First-principles data

| Compound | Symmetry | Method | Density of states within about 0.2 eV of the Fermi level [states/eV per atom] |
|---|---|---|---|
| Ta2WV2C5 | P3m1 | WC | 0.800 |